{"compound": "RbMo3Te3", "space_group": "P63/m", "system": "neutral Rb vacancy, Rb-rich", "method": "r2SCAN+rVV10", "unrelaxed formation energy [eV]": 2.24, "change of net moment [μB]": 0.0}
{"compound": "delta-tungsten mononitride", "system": "neutral N vacancy (V(N)), N-rich chemical potentials", "method": "r2SCAN", "unrelaxed formation energy [eV]": -0.17, "change of net moment [μB]": 0.0}